Computed values

orthorhombic MgEuSi in Pnma / GGA-PBE / unit-cell volume: 284.0 Å³ / number of atoms in the cell: 12